With EAM (force field), we obtain for Al a cell volume (4 atoms) of 66.44 Å³ and a volume per atom of 16.61 Å³.